DFT results

We ran DFT-r2SCAN on orthorhombic AlCuZr in Imma, #74 and found that its mean Bader charge (Zr) is 1.13 e, its mean Bader charge (Cu) is -1.32 e and its mean Bader charge (Al) is 0.19 e.